First-principles data

L21 TiCo2Al by DFT-LDA -> volume 11.6 A^3/atom
Li2Cu3SbO8 (R-3) by r2SCAN meta-GGA -> electron effective mass 2.80 mₑ
Co4CuAgAl2 (Cmmm), +3% isotropic strain within the (001) plane by r2SCAN meta-GGA (remark: without LO-TO splitting) -> highest-frequency Γ mode without LO–TO splitting 324 1/cm
PdAu2Sn4 (R-3m) by r2SCAN meta-GGA -> compression modulus 85 GPa
Ta4Ru5Sn (P4/mmm) by r2SCAN meta-GGA -> main component V_zz of the EFG tensor at Sn -6.75 ×10²¹ V/m², asymmetry parameter η of the Sn EFG tensor 0.00
Te2O3F2 (P-1), interstitial O, in the growth that favours it most by r2SCAN+rVV10 with HSE06 band edges -> formation energy in the +2 charge state with the Fermi level at the valence band maximum -0.01 eV, formation energy in the -1 charge state with the Fermi level at the valence band maximum 5.32 eV
YRu2IrC (P4/mmm) by r2SCAN meta-GGA -> yttrium 4d occupation number per atom 2.1, occupied Y 4d band centre relative to E_F -2.85 eV, ruthenium 4d occupation number per atom 7.1, occupied Ru 4d band centre relative to E_F -2.43 eV, iridium 5d occupation number per atom 7.7, occupied Ir 5d band centre relative to E_F -3.41 eV
Na2TlInBr4 (P2/m), under uniaxial strain of +3% in the [100] direction by HSE06 hybrid DFT (remark: without LO-TO splitting) -> highest-frequency Γ mode without LO–TO splitting 140 1/cm